Simulation summary

| Formula | Space group | System | Functional | Remark | Result | experiment |
|---|---|---|---|---|---|---|
| tetragonal ZnGa2Se4 | No. 111 | - | HSE06 hybrid DFT | - | lowest q = 0 optical phonon frequency ν_opt (minus sign if imaginary) 77.56 cm^-1 | - |
| tetragonal Hf2Ni2AlSb | No. 122 | positive charge carriers (holes) | r2SCAN + spin-orbit coupling | The undoped crystal's own electrons and holes change the coefficient by 10 μV/K or more up to 10¹⁹ per cm³ at 600 K and up to 10²⁰ at 900 K, and the second set's often at heavier doping and lower temperature too. Those values, of which some even have their sign reversed, hang on the gap, and on giving electrons and holes the same relaxation time. HSE06 gives these bands a gap of 0.59 eV | Seebeck coefficient (1e+18 cm⁻³ doping, 600 K) 42 μV/K; Seebeck coefficient (1e+19 cm⁻³ doping, 600 K) 537 μV/K; Seebeck coefficient (1e+20 cm⁻³ doping, 600 K) 366 μV/K; Seebeck coefficient (1e+21 cm⁻³ doping, 600 K) 178 μV/K | - |
| rhombohedral Be2Cd2S3Te | No. 160 | - | r2SCAN meta-GGA | - | lowest q = 0 optical phonon frequency ν_opt (minus sign if imaginary) 33.54 cm^-1 | - |
| triclinic C8H8Fe2N8O4S2 | No. 2 | - | HSE06+D3(BJ) | doubtful: a label or description may not fit the structure that was computed | calculated bandgap energy 2.68 eV | - |
| phosgenite-type Pb2(CO3)Br2 | - | - | r2SCAN meta-GGA | - | cv at 298 K 0.247 J/g·K | - |
| monoclinic AuGaS2 | No. 9 | (010) face, 12.6 Å film | EV93 | - | VBM depth below vacuum 5.45 eV | - |
| rhombohedral LiTi3C2O2 | No. 166 | - | r2SCAN meta-GGA | - | D_calc 4.45 g/cm3; E_hull (compound itself excluded from the hull) -6 meV atom⁻¹; cohesive energy per atom 6.53 eV/atom; total DOS at the Fermi energy 0.14 per eV per atom | - |
| CrFeP | P-62m | double counting: fixed, bands: r2scan, kelvin: 600 | r2SCAN+DMFT at 600 K with a fixed double counting | - | DMFT magnetic-ion character of the band-edge states (lesser of the two edge values, 0 if there is no gap or a broad band defines it) 0.00 % | - |
| Fm-3m TiN(100) on P63/mmc Er(0001) | - | - | r2SCAN+rVV10 | - | work of separation 2.62 J/m²; minimum atom–atom distance between film and substrate 2.31 angstrom; contact potential difference (CPD) -0.510 eV | - |
| pyrochlore Dy2Tc2O7 | - | - | r2SCAN meta-GGA | - | paramagnetic Curie temperature θp with 4f moments omitted -234 K | - |
| Sc3Rh4 | R-3 | - | r2SCAN meta-GGA | - | Sc 3d projected DOS at the Fermi level (states/eV per Sc atom) 0.23; Rh 4d projected DOS at the Fermi level (states/eV per Rh atom) 0.67 | - |
| LuIr2(110) (Fd-3m) on top of ZrO2(110) (Pca21), coincidence cell 2 | - | - | r2SCAN+rVV10 | this method failed a lab check: work of separation | work of separation 2.50 J/m² | - |
| cubic HfNbZn4 | No. 216 | - | r2SCAN meta-GGA | - | wavelength of the reflectance dip 430 nm; reflectivity at the bottom of the spectral dip 44 % | - |
| β-(Al0.125Ga0.875)2O3/β-AlGaO3 heterostructure, pseudomorphic on β-(Al0.125Ga0.875)2O3(−201) | - | - | a dielectric-dependent hybrid + spin-orbit coupling | this method failed a lab check: barrier for holes | valence band offset of β-(Al0.125Ga0.875)2O3 with respect to β-AlGaO3 0.126 eV | - |
| cubic Cs2TlAlCl6 | No. 225 | +1.5% biaxial strain in the (111) plane | HSE06+BSE | - | exciton binding energy (lowest direct state) 0.945 eV; real part of the complex refractive index at 589 nm with excitonic effects 1.948 | - |
| β-GaS | No. 194 | - | r2SCAN+rVV10 | - | ratio of bulk modulus to shear modulus 1.61; longitudinal sound velocity vL 4.06 km/s; shear wave velocity 2.37 km/s; average sound speed v_avg 2.63 km/s; T_Debye 281 K; minimum lattice thermal conductivity 0.63 W/m-K | Debye temperature = 215 K (hexagonal) |